Formula; Space group; Method; Remark; Result
tetragonal SrIrGa₃; I4mm; DFT-LDA; -; "conventional cell volume 194.0 Å³; number of atoms in the cell 10"
SmH3O3; P63/m; GGA-PBE; -; cell volume V (14 atoms) 132.7 Å³
monoclinic Mn₂Zr₃S₈; C2/m; HSE; -; "cell volume V 571.3 Å³; number of formula units Z 2; volume per atom 21.97 Å³"
rhombohedral Ti₇CdC₆H₂; R3̄m; DFT-LDA; -; volume of the conventional unit cell (hexagonal axes, Z = 3) 474.7 Å³
hexagonal TaReSe₄; P6̄m2; PBE+D3(BJ); -; "unit cell volume 122.1 Å³; number of formula units Z 1"
tetragonal NbMoF₆; P4/mmm; r²SCAN; -; "unit cell volume 137.7 Å³; number of formula units Z 1; volume per atom 17.21 Å³"
YGaN2; P3m1; DFT-LDA; -; unit cell volume (Z = 1) 56.98 Å³
monoclinic ordered Mg₀.₇₅Cd₀.₂₅O; Pm; PW91; -; "unit cell volume (8 atoms) 107.8 Å³; volume per atom 13.48 Å³"
α-strontium carbodiimide; Pnma; r²SCAN; -; "unit cell volume (16 atoms) 266.7 Å³; volume per atom 16.67 Å³"
cubic TiNbRu₂; Fm3̄m; PET-OMAD-S (machine-learned potential); -; "cell volume 237.5 Å³; number of atoms in the cell 16; volume per atom 14.84 Å³"
CoPtNi2Si4; Pm; GFN1-xTB (tight binding); doubtful: it relaxed to a cell whose proportions differ from the given one's by over 8%; "volume of the unit cell (Z = 1) 111.8 Å³; volume per atom 13.97 Å³"
AgAlS2; P-4m2; r²SCAN; -; "cell volume V 84.75 Å³; number of atoms in the cell 4; volume per atom 21.19 Å³"
InSb2Se; P-1; r²SCAN; -; volume of the conventional unit cell (8 atoms) 277.9 Å³
monoclinic TaNb₁₁; P2/m; PET-OMat-S (machine-learned potential); -; cell volume (12 atoms) 219.5 Å³
tetragonal RbKCd₂As₂; P4mm; PET-OMAD-S (machine-learned potential); -; "unit cell volume (6 atoms) 166.9 Å³; volume per atom 27.82 Å³"
hexagonal ordered CdBr₁.₅I₀.₅; P6̄m2; PET-MAD-S 1.6 (machine-learned potential); -; "unit cell volume (6 atoms) 217.9 Å³; volume per atom 36.31 Å³"
tetragonal LiIn₂PS₂; P4̄m2; r2SCAN+rVV10; -; unit cell volume (Z = 2) 280.8 Å³
orthorhombic barium magnesium tetrafluoride; Cmc2₁; r²SCAN; -; "cell volume V (24 atoms) 347.5 Å³; volume per atom 14.48 Å³"
monoclinic Y₂SiGeO₇; Cm; TPSS; -; "volume of the unit cell 301.9 Å³; number of atoms in the cell 22"
α-dibismuth tritelluride; -; r²SCAN; -; "unit cell volume (hexagonal axes) 552.3 Å³; number of atoms in the cell 15"
CrTaSe4; P-6m2; rev-vdW-DF2; doubtful; "unit cell volume 122.7 Å³; number of atoms in the cell 6"
orthorhombic Mg₄STe₃; Amm2; HSE; -; "cell volume 490.3 Å³; number of formula units Z 2"
tetragonal La₂NiCuAl₆; I4₁md; r²SCAN; -; "unit cell volume (40 atoms) 777.6 Å³; volume per atom 19.44 Å³"
Ca4Ag2InGa; R-3m; GGA-PBEsol; -; "conventional cell volume (hexagonal axes) 595.6 Å³; number of atoms in the cell 24"